- CaPdIn<sub>6</sub> (#123): optPBE-vdW unit cell volume (8 atoms) 214.2 Å³
- TaAg<sub>8</sub> (#139): DFT (r2SCAN) unit cell volume 315.3 Å³, number of atoms in the cell 18
- BaRh<sub>2</sub>Sn (#194): hybrid DFT (HSE06) volume of the conventional unit cell (Z = 2) 195.8 Å³, volume per atom 24.48 Å³
- cubic CoSe<sub>2</sub> (#205): LAK conventional cell volume 245.8 Å³, number of formula units Z 4, volume per atom 20.48 Å³